First-principles data

Compound, Space group, Functional, Remark, Result
trigonal C4NbSiTi2, P3m1, PET-OMAD-S (machine-learned potential), -, unit cell volume (8 atoms) 100.2 Å³
trigonal In3Ga8CmF36, P321, DFT (r2SCAN), -, unit cell volume (48 atoms) 615.8 Å³; volume per atom 12.83 Å³
tetragonal AsIn2P, P-4m2, B3LYP, -, unit cell volume 113.1 Å³; number of formula units Z 1
Ta3WC4, Pmmm, PET-OMAD-S (machine-learned potential), -, volume of the conventional unit cell 86.17 Å³; number of atoms in the cell 8; volume per atom 10.77 Å³
orthorhombic Au2BrCl, Amm2, DFT (PBEsol), -, unit cell volume 166.5 Å³; number of formula units Z 2
tetragonal Ag6In2Sr, P4/mmm, DFT (r2SCAN), -, cell volume V 198.0 Å³; number of formula units Z 1
hexagonal Be, P63/mmc, DFT (r2SCAN), -, volume of the conventional unit cell 98.16 Å³; number of atoms in the cell 12; volume per atom 8.180 Å³
cubic FRb, Fm-3m, PBE+D3(BJ), -, unit-cell volume 182.3 Å³; number of atoms in the cell 8
Re3B, Cmcm, rVV10, -, volume of the unit cell 205.0 Å³; number of atoms in the cell 16; volume per atom 12.81 Å³
Sc2FeIr4SiB2, P4/mbm, DFT (r2SCAN), -, conventional cell volume 249.6 Å³; number of formula units Z 2
tetragonal Ag4Cd5Cs, P4/nmm, r2SCAN+rVV10, -, cell volume V 503.8 Å³; number of formula units Z 2
rock-salt KBr, Fm-3m, DFT (PBEsol), -, volume of the unit cell 281.7 Å³; number of atoms in the cell 8
tetragonal GaNiPt2, P4/mmm, hybrid DFT (HSE06), -, unit cell volume (Z = 1) 55.72 Å³
monoclinic As2In8P3Sb3, Pm, DFT (PBEsol), -, unit cell volume 470.7 Å³; number of atoms in the cell 16
C40 NbSi2, P6422, DFT (r2SCAN), -, cell volume V (Z = 3) 131.0 Å³
tetragonal As3Gd5Sr2Te4, I4/mmm, DFT (r2SCAN), -, unit cell volume 840.3 Å³; number of formula units Z 2
rhombohedral AlInMg3S6, R3m, HSE06+D3(BJ), -, "volume of the unit cell (hexagonal axes, 33 atoms) 695.3 Å³; volume per atom 21.07 Å³"
B2 NbRu, Pm-3m, DFT (PBE), -, volume of the conventional unit cell 31.93 Å³; number of formula units Z 1
Bi6GeTe3Se2, C2/m, DFT (PBEsol), -, volume of the unit cell (24 atoms) 705.1 Å³; volume per atom 29.38 Å³
triclinic Ag2As3Ge4P3, P1, SevenNet-0 (machine-learned potential), -, volume of the unit cell 273.6 Å³; number of formula units Z 1; volume per atom 22.80 Å³
tetragonal Ge6LaY2, P42/nmc, DFT (r2SCAN), -, unit cell volume (18 atoms) 399.2 Å³; volume per atom 22.18 Å³
orthorhombic FeO6Pa2, Immm, r2SCAN+U, -, volume of the unit cell (Z = 2) 223.4 Å³
Ba2CaAl3Si3, P-62m, DFT (r2SCAN), -, cell volume (Z = 1) 236.5 Å³
orthorhombic B4CaCdH16, Cmm2, PET-OMat-S (machine-learned potential), -, conventional cell volume 468.5 Å³; number of formula units Z 2; volume per atom 10.65 Å³
monoclinic ordered BeBr0.5Cl1.5, Cm, PET-OMAD-S+D3(BJ) (machine-learned potential), -, volume of the conventional unit cell (12 atoms) 261.7 Å³; volume per atom 21.81 Å³
PtNi3AuZn3, P-4m2, DFT (PBE), -, volume of the conventional unit cell (Z = 1) 107.2 Å³
orthorhombic Al4AsPSb2, Amm2, DFT (r2SCAN), -, unit cell volume 405.6 Å³; number of formula units Z 2; volume per atom 25.35 Å³
cubic Al, Fm-3m, DFT (LDA), -, cell volume 63.19 Å³; number of atoms in the cell 4; volume per atom 15.80 Å³
tetragonal Al3FePd2, P4/mmm, MS0, doubtful: it relaxed to a cell whose proportions differ from the given one's by over 8%, volume of the unit cell (Z = 1) 78.83 Å³
monoclinic CoNi3Si4, Pm, SevenNet-0 (machine-learned potential), -, unit cell volume (Z = 1) 96.68 Å³
hexagonal GePd6Si2, P-6, DFT (PBE), -, volume of the unit cell 134.0 Å³; number of formula units Z 1
rhombohedral Cs3Hf4N8O8Sc8, R32, r2SCAN+rVV10, -, unit cell volume (hexagonal axes) 1294 Å³; number of formula units Z 3; volume per atom 13.91 Å³